Calculated properties

r²SCAN run on LaO3Y (Imma) finished: unit cell volume = 309.6 Å³, number of atoms in the cell = 20